Simulation summary

With r2SCAN, we obtain for SrIr6In12 [R-3m, no. 166] an E_hull of 70 meV atom⁻¹, a crystal binding energy relative to isolated atoms of 4.12 eV/atom, a D(EF) of 0.35 per eV per atom, a γ_band of 16.0 mJ/(mol K²), a ρ_calc of 10.53 g/cm3 and a formation energy per atom including spin-orbit coupling of -0.251 eV/atom.

Calculations on Cs5PdAuO2 [P4/mmm, no. 123] with r²SCAN+rVV10 yield an E_hull of 91 meV atom⁻¹, a crystal binding energy relative to isolated atoms of 2.77 eV/atom, a D(EF) of 0.73 per eV per atom, a γ_band of 15.48 mJ/(mol K²), a ρ_calc of 5.17 g/cm3 and a formation energy per atom including spin-orbit coupling of -0.779 eV/atom.

With PET-OMAD-S (machine-learned potential), we obtain for Ca2MgS3 [P-3m1, no. 164] an entropy at 298.15 K of 165.84 J/(mol K).

With PBEsol+DMFT, we obtain for the (11-20) facet of Co2Al5 [R-3m, no. 166] (4.1 Å film) an electronic specific heat coefficient of 74.90 mJ/(mol K²).

Calculations on IrNi2 [I4/mmm, no. 139] with PBEsol+DMFT yield an electronic specific heat coefficient of 15.786 mJ/(mol K²).

With PBEsol+DMFT, we obtain for the (110) facet of Zr3Ti2Ag [P4/mmm, no. 123] (4.3 Å film) an electronic specific heat coefficient of 12.204 mJ/(mol K²).

With r2SCAN, we obtain for Rh3PdIn4 [R-3m] an E_hull of 24 meV atom⁻¹, a crystal binding energy relative to isolated atoms of 4.26 eV/atom, a D(EF) of 0.74 per eV per atom, a γ_band of 13.84 mJ/(mol K²) and a ρ_calc of 10.87 g/cm3.

With r²SCAN, harmonic, at constant volume, we obtain for ZrWN2 [Pnma, no. 62] a Cv (r2SCAN, harmonic, T = 298 K) of 76.8 J/(mol K).

With r2SCAN, we obtain for SrPtZn2 [R-3m] an E_hull of 26 meV atom⁻¹, a crystal binding energy relative to isolated atoms of 3.21 eV/atom, a D(EF) of 0.45 per eV per atom, a γ_band of 4.24 mJ/(mol K²), a ρ_calc of 7.81 g/cm3 and a formation energy per atom including spin-orbit coupling of -0.592 eV/atom.

Calculations on Ba2NiAgN [P4/mmm] with r2SCAN yield an E_hull of 42 meV atom⁻¹, a crystal binding energy relative to isolated atoms of 3.69 eV/atom, a D(EF) of 0.43 per eV per atom, a γ_band of 5.05 mJ/(mol K²) and a ρ_calc of 6.31 g/cm3.

Calculations on antiperovskite Ca3SnO with PET-OMAD-S (machine-learned potential) yield a lowest q = 0 optical phonon frequency ν_opt (minus sign if imaginary) of 122.1 cm⁻¹, a coefficient of linear expansion at 300 K averaged over the three principal axes of 16.16 ppm/K, a Grüneisen constant γ at 300 K of 1.610, an isobaric heat capacity at 300 K of 117.90 J/(mol K) and an entropy at 298.15 K of 155.65 J/(mol K).

With r²SCAN+rVV10, we obtain for amorphous arsenic-selenium-sulfur (13 at.% As, 56 at.% Se and 31 at.% S) (remark: a learned potential made the glass) a phonon contribution to the entropy at 300 K of 4.85 k_B per atom and a zero-point energy (ZPE) of 30.4 meV atom⁻¹.

With r2SCAN, we obtain for TiIrSi [Pnma] a heat capacity at 50 K and constant volume of 14.7 J/(mol K), a heat capacity at 100 K and constant volume of 36.3 J/(mol K), a heat capacity at 200 K and constant volume of 58.2 J/(mol K), a heat capacity at 298 K and constant volume of 66.0 J/(mol K), a heat capacity at 600 K and constant volume of 72.3 J/(mol K) and a heat capacity at 1000 K and constant volume of 73.8 J/(mol K).

With r²SCAN+rVV10, we obtain for BaAsF [Cmcm, no. 63] a phonon entropy at 50 K of 15.6 J/(mol K), a phonon entropy at 100 K of 43.2 J/(mol K), a phonon entropy at 200 K of 84.9 J/(mol K), a phonon entropy at 298 K of 112.5 J/(mol K), a phonon entropy at 600 K of 163.5 J/(mol K) and a phonon entropy at 1000 K of 201.3 J/(mol K).

Calculations on V2Ru [I4/mmm, no. 139] with PBEsol yield a lowest q = 0 optical phonon frequency ν_opt (minus sign if imaginary) of 200.6 cm⁻¹, a coefficient of linear expansion at 300 K averaged over the three principal axes of 6.467 ppm/K, a linear thermal expansion coefficient perpendicular to the c axis at 300 K of 6.748 ppm/K, a c-axis coefficient of thermal expansion (CTE) at 300 K of 5.904 ppm/K, a Grüneisen constant γ at 300 K of 1.692 and an isobaric heat capacity at 300 K of 69.69 J/(mol K).

With r2SCAN, we obtain for Ag5ZnGa2 [Immm, no. 71] an E_hull of 84 meV atom⁻¹, a crystal binding energy relative to isolated atoms of 2.63 eV/atom, a D(EF) of 0.28 per eV per atom, a γ_band of 5.36 mJ/(mol K²) and a ρ_calc of 8.99 g/cm3.

Calculations on MnIr3 [P4/mmm, no. 123] with PBEsol+DMFT (remark: not the ground state) yield an electronic specific heat coefficient of 24.756 mJ/(mol K²).

Calculations on SrAu2Bi [Fm-3m, no. 225] with r²SCAN+rVV10 yield an E_hull of 133 meV atom⁻¹, a crystal binding energy relative to isolated atoms of 3.53 eV/atom, a D(EF) of 0.51 per eV per atom, a γ_band of 4.84 mJ/(mol K²), a ρ_calc of 11.76 g/cm3 and a formation energy per atom including spin-orbit coupling of -0.471 eV/atom.

Calculations on NiIrO4 [I41md, no. 109] with r2SCAN yield an E_hull of 0.0 meV atom⁻¹, a crystal binding energy relative to isolated atoms of 4.82 eV/atom, a D(EF) of 0.32 per eV per atom, a γ_band of 4.50 mJ/(mol K²), a ρ_calc of 8.81 g/cm3 and a formation energy per atom including spin-orbit coupling of -0.981 eV/atom.

With r2SCAN, we obtain for Ca6Sn2Ge [P-62m, no. 189] a phonon entropy at 50 K of 44.1 J/(mol K), a phonon entropy at 100 K of 134.1 J/(mol K), a phonon entropy at 200 K of 266.4 J/(mol K), a phonon entropy at 298 K of 351.0 J/(mol K), a phonon entropy at 600 K of 504.9 J/(mol K) and a phonon entropy at 1000 K of 619.2 J/(mol K).

Calculations on AuPd [P-6m2, no. 187] with r2SCAN yield a lowest q = 0 optical phonon frequency ν_opt (minus sign if imaginary) of 60.76 cm⁻¹, a coefficient of linear expansion at 300 K averaged over the three principal axes of 13.48 ppm/K, a linear thermal expansion coefficient perpendicular to the c axis at 300 K of 15.01 ppm/K, a c-axis coefficient of thermal expansion (CTE) at 300 K of 10.43 ppm/K, a Grüneisen constant γ at 300 K of 2.725 and an isobaric heat capacity at 300 K of 51.02 J/(mol K).

Calculations on TiMo8 [C2/m] with PBEsol+DMFT yield an electronic specific heat coefficient of 13.752 mJ/(mol K²).

With r2SCAN, we obtain for MoAl12 [Im-3] a phonon entropy at 50 K of 10 J/(mol K), a phonon entropy at 100 K of 66 J/(mol K), a phonon entropy at 200 K of 207 J/(mol K), a phonon entropy at 298 K of 315 J/(mol K), a phonon entropy at 600 K of 528 J/(mol K) and a phonon entropy at 1000 K of 690 J/(mol K).

Calculations on Pt3In with r2SCAN yield a (V_compound − V_elements)/V_elements of -10.33 %, an energy of formation ΔEf of -167.44 kJ/mol, a ΔE vs. competing phases of -26.92 kJ/mol, an E-modulus of 189.000 GPa, a modulus of hydrostatic compression of 219.2 GPa and a shear modulus (μ) of 69.7 GPa.